CHGNet 0.3.0 (machine-learned potential) run on Pd8TeS (P-4), -2.4% biaxial strain in the (001) plane finished: lowest zone-center optical phonon frequency (negative if imaginary) = 27.32 1/cm
DFT (r2SCAN) run on MgMoN2 (P6_3/mmc), uniaxial strain ε = -1% along [0001] finished: lowest zone-center optical phonon frequency (negative if imaginary) = 126.8 1/cm, average high-frequency dielectric constant = 11.26, n_avg (long-wavelength limit, mean over directions) = 3.355
DFT (r2SCAN) run on Ga9NAs8 (P31m), +2.4% isotropic strain within the (10-10) plane (remark: doubtful: differences from other cells or methods may come from unequal k-meshes, smearings or other settings) finished: lowest zone-center optical phonon frequency (negative if imaginary) = 60.26 1/cm
DFT (r2SCAN) run on MgLaNi2Sb2 (P-3m1) finished: lowest zone-center optical phonon frequency (negative if imaginary) = 74.75 1/cm
DFT (PBEsol) run on MnBeZn2O4 (I-42m), using the MgBeZn2O4 cell parameters finished: lowest zone-center optical phonon frequency (negative if imaginary) = 127.7 1/cm
DFT (r2SCAN) run on Ta2WSiC4 (P3m1), -0.8% isotropic strain within the (0001) plane finished: lowest zone-center optical phonon frequency (negative if imaginary) = 58.66 1/cm
DFT (LDA) run on zinc-blende cadmium selenide, ε_biax = -3% in the (110) plane, all other strains zero finished: lowest zone-center optical phonon frequency (negative if imaginary) = 194.8 1/cm
DFT (r2SCAN) run on Cs2SrCl4 (I4/mmm), using the Cs2CaCl4 cell parameters finished: lowest zone-center optical phonon frequency (negative if imaginary) = 35.43 1/cm, average high-frequency dielectric constant = 2.491, n_avg (long-wavelength limit, mean over directions) = 1.578, optical birefringence (extraordinary minus ordinary) = 0.007
DFT (PBEsol) run on TiIr (P4/mmm) finished: lowest zone-center optical phonon frequency (negative if imaginary) = 193.7 1/cm
DFT (PBEsol) run on ordered Cs0.5K2.5Bi (P3m1) finished: lowest zone-center optical phonon frequency (negative if imaginary) = 25.74 1/cm
DFT (r2SCAN) run on TiTaNbIr (F-43m) finished: lowest zone-center optical phonon frequency (negative if imaginary) = 153.8 1/cm
DFT (PBEsol) run on PbCd4Te2Se3 (Cm) finished: lowest zone-center optical phonon frequency (negative if imaginary) = 25.18 1/cm, average high-frequency dielectric constant = 8.538, n_avg (long-wavelength limit, mean over directions) = 2.922